Simulation summary

Q: What does r2SCAN give for Pt3AgB (space group P-6m2)?
A: The permittivity at 633 nm (ε1) is -9.4 and the permittivity at 633 nm (ε2) is 19.